Al1 Cr4 Ni1 Te8 [F-43m] | r2SCAN | volume of the conventional unit cell (56 atoms): 1444 Å³ | volume per atom: 25.78 Å³